Calculated properties

With evGW0 from r2SCAN, we obtain for Mg3Ga2Te4 (space group I4_1/amd) a least direct gap by evGW0 of 1.02 eV.
Calculations on MgIn2N2 (space group R-3m) with evGW0 from r2SCAN yield a least direct gap by evGW0 of 1.09 eV.
With evGW0 from r2SCAN, we obtain for Na2YO2F (space group P-3m1) a least direct gap by evGW0 of 7.43 eV.